DFT results

SnGe3 (C2/m) by PET-OMat-S (machine-learned potential) -> conventional cell volume 432.4 Å³, number of formula units Z 4
Ga3AlP3As (Amm2) by GFN1-xTB (tight binding) -> cell volume 358.7 Å³, number of formula units Z 2, volume per atom 22.42 Å³
Cu2NiTeO6 (I212121) by r²SCAN+U -> conventional cell volume (Z = 8) 871.2 Å³, volume per atom 10.89 Å³
Ir2PtCuAl2 (C2) by PET-OMat-S (machine-learned potential) -> unit cell volume 170.0 Å³, number of atoms in the cell 12
CoGaGe (P4/nmm) by r2SCAN -> volume of the conventional unit cell 85.21 Å³, number of atoms in the cell 6
HfNb2Mn (Immm) by TM -> unit-cell volume 133.5 Å³, number of formula units Z 2
Ga2AlAsN2 (Pm) by PET-OMat-S (machine-learned potential) -> cell volume (Z = 2) 187.6 Å³
Hf2Zr5InC6Bi (P3m1) by r2SCAN -> unit cell volume 229.9 Å³, number of atoms in the cell 15, volume per atom 15.33 Å³
SrMg2Rh (R3m) by PBEsol -> unit cell volume (hexagonal axes) 301.5 Å³, number of atoms in the cell 12, volume per atom 25.12 Å³
In2Al4As3PSb2 (C2) by HSE06 -> conventional cell volume (Z = 2) 627.6 Å³
zinc-blende CoN by r2SCAN -> volume of the unit cell 75.14 Å³, number of formula units Z 4
Ba2HfPbO6 (P4/mmm) by SevenNet-0 (machine-learned potential) -> cell volume V 155.9 Å³, number of formula units Z 1